{"formula": "orthorhombic MgTiRuIr", "sg": "Imm2", "xc": "SCAN+rVV10", "unit-cell volume (Z = 2) [Å³]": 113.5}